Computed values

| Formula | Symmetry | Functional | Result |
|---|---|---|---|
| Sr2CaZnN | P4/mmm | r²SCAN+rVV10 | PDOS(E_F) of strontium 4d orbitals per eV per atom of Sr 0.42; PDOS(E_F) of calcium 3d orbitals per eV per atom of Ca 0.16; PDOS(E_F) of zinc 3d orbitals per eV per atom of Zn 0.003; PDOS(E_F) of nitrogen 2p orbitals per eV per atom of N 0.087 |
| Tb6Ni2Ga | #71 | r²SCAN | PDOS(E_F) of terbium 5d orbitals per eV per atom of Tb 0.87; PDOS(E_F) of nickel 3d orbitals per eV per atom of Ni 0.35; PDOS(E_F) of gallium 4s orbitals per eV per atom of Ga 0.044; PDOS(E_F) of gallium 4p orbitals per eV per atom of Ga 0.35 |
| Y3Pt7Cu2 | R-3m | r²SCAN | PDOS(E_F) of yttrium 4d orbitals per eV per atom of Y 0.53; PDOS(E_F) of platinum 5d orbitals per eV per atom of Pt 0.47; PDOS(E_F) of copper 3d orbitals per eV per atom of Cu 0.19 |
| Sr2Ni4AlGe3 | P-4m2 | r²SCAN | PDOS(E_F) of strontium 4d orbitals per eV per atom of Sr 0.50; PDOS(E_F) of nickel 3d orbitals per eV per atom of Ni 0.70; PDOS(E_F) of aluminum 3p orbitals per eV per atom of Al 0.56; PDOS(E_F) of germanium 4s orbitals per eV per atom of Ge 0.038; PDOS(E_F) of germanium 4p orbitals per eV per atom of Ge 0.53 |